Calculated properties

compound, space group, system, method, remark, result, observed
Ti4Ta4SiGe3, Amm2, -2.4% biaxial strain in the (100) plane, HSE03, -, electronic density of states near the Fermi level (within about 0.4 eV) 0.454 states/eV per atom; E_strain 25.48 meV/atom; average in-plane stress (σ_xx + σ_yy)/2 (tensile > 0) -10.56 GPa, -
LaPdPtAl, R3m, -, r²SCAN, -, platinum 5d occupation number per atom 9.0; occupied Pt 5d band center relative to the Fermi level -3.70 eV; aluminum 3p occupation number per atom 2.1; occupied Al 3p band center relative to the Fermi level -3.29 eV, -
fergusonite terbium tantalate, -, "point defect Tb_Ta, in the growth that favours it most", r2SCAN with HSE06 band edges, further charges may be stable, defect formation energy at mid-gap 0.21 eV, -
Pd5NiMn2, "I4/mmm, #139", -, r2SCAN + spin-orbit coupling, -, total spin magnetisation (μ₀M_spin) 1.03 T, -
V2InYO8, "I-4m2, #119", -, r2SCAN + spin-orbit coupling, -, spin-splitting energy ΔE (VB) 0.00 meV; magnitude of the conduction-band spin splitting 0.00 meV, -
AlCu6Sr, "Immm, #71", -, r²SCAN, -, N(E_F) 0.37 per eV per atom, -
TlCu2O2, Imma, -, r2SCAN+U, -, max. atomic-sphere spin moment m_s 0.62 μB; energy by which the best altermagnetic configuration is favored over the best non-altermagnetic one -17 meV per magnetic atom, -
Zr4Zn2C, Fd-3m, -, r²SCAN, -, shear modulus 58.2 GPa; E 152 GPa; Poisson coefficient 0.31; crystal density 6.82 g/cm3; modulus of hydrostatic compression 130 GPa; universal elastic anisotropy (A_U) 0.09, -
Hf2ZnCu5Cs4F24, "C2/m, #12", -, "a learned potential, on a structure that the potential relaxed and DFT didn't", -, "volume of the MLFF-optimized structure without DFT optimization 16.60 Å3/atom; ΔE_f with both energy and relaxation from an ML potential instead of DFT -2.835 eV atom⁻¹; MLIP energy above competing phases (MLIP-relaxed structure, no DFT relaxation) 8 meV/atom", -
Y3Cu2In, P4/mmm, -, r²SCAN, -, unscreened free-carrier plasma energy ħω_p 4.01 eV; minimum unscreened plasma energy over polarizations 3.74 eV; lowest plasmon energy 12.20 eV; solar absorptance α_s (opaque) 46 %; luminous transmittance T_lum for a 10 nm thin film 32 %; hyperbolic bandwidth 0.00 eV, -
Ba3PtO4, I4/mmm, -, r²SCAN, -, formation energy -2.3 eV atom⁻¹, -
KGeSb, "P6_3mc, #186", -, GGA-PBEsol, -, wavenumber of the lowest-lying optical phonon at the Brillouin zone centre (negative if imaginary) 35.81 1/cm, -
indium(III) oxide (In2O3), "P-42_1c, #114", -, GGA-PBEsol, doubtful, static k value 11, -
In2Hg2Te, "R-3m, #166", -, r2SCAN+rVV10, -, incompressibility 36 GPa, -
FeThCl6, C2/c, -, r2SCAN+U+rVV10, -, iron 3d occupation number per atom 6.2; occupied Fe 3d band center relative to the valence band maximum -3.49 eV; thorium 6d occupation number per atom 2.0; thorium 5f occupation number per atom 0.6; occupied Th 5f band center relative to the valence band maximum -1.92 eV; chlorine 3p occupation number per atom 5.4, -
AgNa3O2, "Ibam, #72", "point defect Na_Ag, in the growth that favours it most", r2SCAN with HSE06 band edges, -, ΔE_f(q = 0) with the Fermi energy at the VBM 0.31 eV, -
Y2Sc2ZrP3, Pnma, -, r2SCAN+rVV10, -, magnetic moment 0.0 μB/atom, -
MnBa3Sb2O9, "C2/c, #15", -, r2SCAN+U, -, average electron effective mass 0.41 m_0, -
VNi3/AlN(000-1) Schottky junction, -, -, r2SCAN with HSE06 band edges, this method failed its lab check, E_c − E_F at the interface 2.46 eV; E_F − E_v at the interface 3.14 eV, -
spinel silicon nitride, -, at 300 K, r²SCAN, -, lattice heat conductivity 120 W/m·K; lattice thermal conductivity without isotope scattering 120 W/m·K; lattice thermal conductivity of a polycrystal with 100 nm grains 41 W/m·K; lattice heat diffusivity 45 mm²/s; constant-volume heat capacity 2.64 MJ/(m³ K); anharmonic phonon linewidth as a percentage of phonon frequency (weighted by heat capacity) 0.30, "Si3N4 (phase not stated): thermal conductivity 19 W/(m K) (ceramic, hot pressed)"
PbGeAs2O8, "C2/m, #12", -, r²SCAN, -, mean distance between the lead site and the 10 closest atoms 2.842 Å, -
ZrS2, I4/m, -, r2SCAN+rVV10, -, conduction-band density-of-states effective mass 3.5 m_0; effective conduction band density of states (300 K) 1.7e+20 cm⁻³; energy separation to the next conduction band 0.00 eV; hole effective mass m_p* 0.78 m_0; hole density-of-states effective mass 1.8 m_0; valence band effective density of states N_v at 300 K 6.2e+19 cm⁻³, -
Cr3Si-type triniobium aluminide, -, -, r²SCAN, -, magnetic moment 0.0 μB/atom, -
VSnO4, "I4_1md, #109", -, r2SCAN+U, -, slope of ω(P) for the highest-energy phonon 5.7 cm-1/GPa; mode Grüneisen parameter γ(ω_max) 1.60; bulk modulus 223 GPa, -
Ga3MgSr2, "Cm, #8", -, r²SCAN, -, crystal density 4.48 g/cm3; signed distance to the hull of all other phases (positive above) 52 meV/atom; cohesive energy 2.74 eV atom⁻¹; density of states at the Fermi energy 0.37 per eV per atom, -
amorphous Si70Al30 oxynitride with 67% N, -, -, r2SCAN+rVV10, a learned potential made the glass, minimum thermal conductivity at 300 K (Cahill-Pohl model) 1.5 W/m·K; high-temperature k_min from the Cahill model 2.1 W/m·K; longitudinal sound velocity 9.05 km/s; transverse speed of sound 5.20 km/s, -
Cu2C2N2SeS, Pm, 1 + 1 superlattice, GGA-PBEsol, -, average volume per atom 18 Å3/atom, -
BaGa2Se4, Cccm, -, r2SCAN+rVV10, -, EFG tensor eigenvalue V_zz for Ba 5.35 ×10²¹ V/m²; asymmetry parameter η of the Ba EFG tensor 0.26; Ba NQCC (absolute value) 30.5 MHz; highest Ba NQR frequency 15.4 MHz; EFG tensor eigenvalue V_zz for Ga -1.76 ×10²¹ V/m²; asymmetry parameter η of the Ga EFG tensor 0.30, -
Al3Ga7 (110) surface, "C2/m, #12", 3.8 Å film, PET-OMAD-S (machine-learned potential), -, surface energy γ 0.7 J/m², -
Ta3Sc on amorphous ZrO2, -, -, r2SCAN with HSE06 band edges, a learned potential made the glass; doubtful, E_F − E_v at the interface 4.164 eV, -
C12H10I3N2Sb, P-1, -, HSE, -, computed band-gap energy 2.3 eV, -
NiYSi, "P4/nmm, #129", -, HSE, -, formation energy -0.8 eV atom⁻¹, -